Simulation summary

- SrPd2In2 (C2/m): r2SCAN worst-axis ρ_0λ 24.4 ×10⁻¹⁶ Ω m²
- Y6GaSn2 (P-62m): r2SCAN worst-axis ρ_0λ 82.7 ×10⁻¹⁶ Ω m², current spin polarization 69 %
- Pa3N4Se (P4/mmm): r2SCAN worst-axis ρ_0λ 148 ×10⁻¹⁶ Ω m², current spin polarization 100 %
- Nb4VNi4P4 (I4/m): r2SCAN worst-axis ρ_0λ 23.5 ×10⁻¹⁶ Ω m²